First-principles data

At the DFT-r2SCAN level, Mg6PtAu2 [#189] shows an energy above the convex hull of 0.0 meV atom⁻¹, a cohesive energy of the solid of 3.12 eV per atom, a DOS(E_F) of 0.31 per eV per atom, an unrenormalised electronic heat capacity coefficient of 6.66 mJ/(mol K²), a density of 7.10 g/cm^3 and a ΔE_f with SOC of -0.590 eV per atom.
According to DFT-r2SCAN, Pd3Ag8 [#12] has an energy above the convex hull of 0.0 meV atom⁻¹, a cohesive energy of the solid of 3.28 eV per atom, a DOS(E_F) of 0.24 per eV per atom, an unrenormalised electronic heat capacity coefficient of 6.3 mJ/(mol K²) and a density of 10.8 g/cm^3.
At the DFT-r2SCAN level, Sc3MgO [#221] shows a heat capacity C_v at 50 K of 14.5 J/(mol K), a heat capacity C_v at 100 K of 54.5 J/(mol K), a heat capacity C_v at 200 K of 96.5 J/(mol K), a heat capacity C_v at 298 K of 110.5 J/(mol K), a heat capacity C_v at 600 K of 121.0 J/(mol K) and a heat capacity C_v at 1000 K of 123.5 J/(mol K).
At the PBEsol+DMFT level, 3R-NbS2 (+1.5% shear strain between [11-20] and [1-100]) shows a γ_el of 7.482 mJ/(mol K²). When unstrained NbS2 (phase not stated) is measured, the Sommerfeld coefficient is 10.71 mJ/(mol K²).
At the DFT-r2SCAN level, Y2Pd3 [#71] shows an energy above the convex hull of 49 meV atom⁻¹, a cohesive energy of the solid of 4.99 eV per atom, a DOS(E_F) of 0.53 per eV per atom, an unrenormalised electronic heat capacity coefficient of 6.25 mJ/(mol K²) and a density of 8.01 g/cm^3.
According to DFT-r2SCAN, Ti2Ta3B6 [Cmmm] has an energy above the convex hull of 64 meV atom⁻¹, a cohesive energy of the solid of 7.30 eV per atom, a DOS(E_F) of 0.21 per eV per atom, an unrenormalised electronic heat capacity coefficient of 5.4 mJ/(mol K²), a density of 10.24 g/cm^3 and a ΔE_f with SOC of -0.899 eV per atom.
At the DFT-r2SCAN level, Mg2Pt3In [P-3m1] shows an energy above the convex hull of 42 meV atom⁻¹, a cohesive energy of the solid of 4.58 eV per atom, a DOS(E_F) of 0.37 per eV per atom, an unrenormalised electronic heat capacity coefficient of 5.16 mJ/(mol K²), a density of 12.72 g/cm^3 and a ΔE_f with SOC of -0.729 eV per atom.
According to r2SCAN+rVV10, Na3Ce2MnSe6 [#12] has an energy above the convex hull of 16 meV atom⁻¹, a cohesive energy of the solid of 4.27 eV per atom, a DOS(E_F) of 0.93 per eV per atom, an unrenormalised electronic heat capacity coefficient of 26.3 mJ/(mol K²) and a density of 4.82 g/cm^3.